Computed values

compound & space group & theory & MLIP-predicted lowest ω$_{opt}$(Γ) (< 0 if imaginary) [1/cm] & maximum phonon frequency at Γ from a machine-learned interatomic potential (no NAC) [1/cm] & lowest cell-doubling zone-boundary phonon frequency (MLIP, imaginary modes shown as negative) [1/cm] & imaginary soft-mode frequency from an ML potential (most negative value, 0 if none) [1/cm] & maximum phonon frequency (machine-learning potential) [1/cm] & first moment of the normalised phonon DOS from a machine-learned potential [1/cm] \\
\hline
NbSbO$_4$ & Cc & a learned potential, harmonic, on a structure that the potential relaxed and DFT didn't & 83 & 844 & 48 & 0 & 933 & 363 \\